Simulation summary

GGA-PBE run on Li6FeCl8 (Fm-3m) finished: volume of the unit cell = 1100 Å³, number of atoms in the cell = 60